Simulation summary

crystal	space group	theory	remark	result
Li2GeO3	Cmc21	PBE0	-	cell volume (24 atoms) 254.9 Å³
ErPdCu4	F-43m	r2SCAN meta-GGA	-	cell volume V 338.4 Å³; number of atoms in the cell 24
Cu2Cr3TaS8	R-3m	HSE12	not the ground state	cell volume (hexagonal axes, 42 atoms) 747.6 Å³
Mn2CoGa	R-3m	r2SCAN meta-GGA	-	cell volume V (hexagonal axes) 312.0 Å³; number of formula units Z 6
Nb5Cu	P4/mmm	BEEF-vdW	-	conventional cell volume 103.5 Å³; number of formula units Z 1; volume per atom 17.26 Å³
Ga5P3As2	R3m	PET-OMat-S (machine-learned potential)	-	unit-cell volume (hexagonal axes) 660.1 Å³; number of formula units Z 3
Hf3ZrC	Pm-3m	DFT (PBEsol)	-	volume of the unit cell (Z = 1) 92.59 Å³
PbSiGe2	R3m	MS2	-	unit cell volume (hexagonal axes) 312.0 Å³; number of formula units Z 3; volume per atom 26.00 Å³
L12 TaCo3	-	r2SCAN+rVV10	-	unit-cell volume (Z = 1) 46.25 Å³; volume per atom 11.56 Å³
HfSi2	P6/mmm	r2SCAN meta-GGA	-	cell volume V (Z = 1) 48.35 Å³
Cs2TiBr4	I4/mmm	r2SCAN+U+rVV10	-	unit cell volume 513.7 Å³; number of atoms in the cell 14
CaPd3Si2	P6/mmm	r2SCAN meta-GGA	-	unit cell volume 102.4 Å³; number of atoms in the cell 6
Bi2TeO4Br2	I4/mmm	r2SCAN+rVV10	-	cell volume V (18 atoms) 326.2 Å³
Ba11Sr4AgO16	I4/mmm	r2SCAN0	-	volume of the unit cell (Z = 2) 1252 Å³
Sc2NiCu2	I4/mmm	HSE06 hybrid DFT	-	unit cell volume (Z = 2) 154.5 Å³; volume per atom 15.45 Å³
SiO2	Pna21	MACE-MPA-0 (machine-learned potential)	-	unit cell volume 188.1 Å³; number of formula units Z 4
Li2PdAl	F-43m	HSE06 hybrid DFT	-	unit-cell volume (16 atoms) 223.7 Å³
AlOCl	Pmmn	vdW-DF3-opt2	-	unit cell volume 89.04 Å³; number of atoms in the cell 6
CsRbAg2PdTe3	P21/m	r2SCAN meta-GGA	-	volume of the conventional unit cell 513.3 Å³; number of atoms in the cell 16
La6Sb2As3Se	C2/m	r2SCAN+rVV10	-	unit cell volume (24 atoms) 743.0 Å³
CoNiTiSnO6	R3	MACE-MPA-0 (machine-learned potential)	-	unit cell volume (hexagonal axes, 30 atoms) 332.9 Å³
Mg6Sb3As	R-3m	TPSS	-	cell volume V (hexagonal axes) 837.7 Å³; number of formula units Z 3
2H-WSSe	P63mc	PBE+D3(BJ)	-	unit cell volume 111.4 Å³; number of atoms in the cell 6
Cd4HgS4Te	Cm	r2SCAN meta-GGA	-	unit cell volume 546.1 Å³; number of atoms in the cell 20
SrAl2C2	P-3m1	r2SCAN meta-GGA	-	unit cell volume (5 atoms) 70.63 Å³
BaMgN12	F222	PBEsol+D3	-	volume of the conventional unit cell 771.3 Å³; number of formula units Z 4
ZrPdCuIn	F-43m	PET-OMAD-S (machine-learned potential)	-	unit cell volume (Z = 4) 268.5 Å³
CaMgS2	Cmcm	TM	-	cell volume (16 atoms) 351.0 Å³; volume per atom 21.94 Å³
Ga3AlAs4	P3m1	DFT (PBE)	-	cell volume (8 atoms) 189.6 Å³; volume per atom 23.70 Å³
Ba3Sr2CaPd3Ag3	C2	PET-OMat-S (machine-learned potential)	-	conventional cell volume (Z = 2) 753.5 Å³; volume per atom 31.39 Å³
Hf4AuCuAl6	C2/m	DFT (PBEsol)	-	volume of the unit cell (Z = 2) 398.6 Å³
KSn2As2	P63/mmc	r2SCAN meta-GGA	-	volume of the unit cell 313.3 Å³; number of atoms in the cell 10; volume per atom 31.33 Å³